We ran r2SCAN with spin–orbit coupling on n-type conduction in ordered Ba0.75Ca0.25O in Amm2 and found that its Seebeck coefficient (1e+18 cm⁻³ doping, 900 K) is -658 uV/K, its Seebeck coefficient (1e+19 cm⁻³ doping, 900 K) is -461 uV/K, its Seebeck coefficient (1e+20 cm⁻³ doping, 900 K) is -273 uV/K and its Seebeck coefficient (1e+21 cm⁻³ doping, 900 K) is -125 uV/K.
When La2Ni3AlGe4 in P-4m2 is calculated with r2SCAN meta-GGA, the formation energy from the elements is -0.71 eV per atom.
When HfNiAl3 in Pnma is calculated with r2SCAN meta-GGA, the electronic density of states N(EF) with SO coupling is 0.36 per eV per atom and the binding energy per atom relative to free atoms (SOC included) is 4.80 eV per atom.
We ran r2SCAN+rVV10 on W3MoS8 in P-6m2 and found that its distance to the convex hull is 0.0 meV atom⁻¹, its cohesive energy of the solid is 5.59 eV per atom, its theoretical density is 6.91 g/cm3 and its spin-orbit-corrected formation energy per atom is -0.916 eV per atom.
When Cs6Au5I in C2/m is calculated with r2SCAN meta-GGA, the distance to the convex hull is 59 meV atom⁻¹, the cohesive energy of the solid is 2.41 eV per atom, the theoretical density is 5.28 g/cm3 and the spin-orbit-corrected formation energy per atom is -0.487 eV per atom.
When VIrRh2 in P4/mmm is calculated with r2SCAN meta-GGA, the a-axis length is 3.769 Å and the lattice constant c is 3.817 Å.
We ran r2SCAN meta-GGA on CdGeTeO6 in P-31c and found that its effective mass of conduction electrons within the a–b plane is 0.28 m0 and its me* along c is 0.34 m0.
When C9H5ClINO in P2_1/c is calculated with r2SCAN+rVV10, the magnitude of the N quadrupole coupling constant is 5.75 MHz, the highest nuclear quadrupole resonance frequency of nitrogen is 5.08 MHz, the Vzz(I) is 129 ×10²¹ V/m², the η of the EFG at I is 0.04, the magnitude of the I quadrupole coupling constant is 2138 MHz and the highest nuclear quadrupole resonance frequency of iodine is 641 MHz.
We ran r2SCAN with HSE06 band edges on an arsenic monovacancy in BaZn2(AsO4)2 in P2_1/c (site 4e at 0.06 0.09 0.74, in the growth that favours it most) and found that its formation energy with the Fermi level at midgap is 6.29 eV.
When BaLa4Cu4FeO13 in P4/m is calculated with r2SCAN+rVV10, the net magnetization is 0.00 μ_B/atom.
When La2SnTe4 in C2/m is calculated with r2SCAN+rVV10, the calculated direct band gap with SOC is 1.17 eV.
When the (151) face of Ta5B6 in Cmmm is calculated with r2SCAN meta-GGA, the specific surface energy is 3.19 J m-2.